DFT results

In₂SbAl₂P₅ [I4̄m2] by GFN1-xTB (tight binding) → conventional cell volume 490.2 Å³, number of formula units Z 2
Hf3V2CN4 [R-3m] by LDA → unit cell volume (hexagonal axes) 303.4 Å³, number of formula units Z 3
V2CO [R-3m] by SevenNet-l3i5 (machine-learned potential) → volume of the conventional unit cell (hexagonal axes) 120.2 Å³, number of atoms in the cell 12
SnHfZn₂O₆ [R3] by GGA-PBEsol → unit cell volume (hexagonal axes) 343.1 Å³, number of formula units Z 3
Cu₃Pt₂NiIr₃ [P31m] by GGA-PBE → volume of the unit cell 123.5 Å³, number of atoms in the cell 9
La₂CuSiAl₆ [P4mm] by GGA-PBEsol → cell volume V (Z = 1) 194.7 Å³
BAlSb₂ [Cm] by GGA-PBEsol → unit cell volume 153.5 Å³, number of atoms in the cell 8, volume per atom 19.19 Å³
Zr2WTaSi4 [Pm] by LDA → unit cell volume (Z = 1) 124.8 Å³